## Mg2HfO4 (Fd-3m)
r2SCAN results
energy separation between the two highest valence bands: 0.00 eV

## mullite-type YbMn2O5
r2SCAN+U results
calculated band gap: 0.00 eV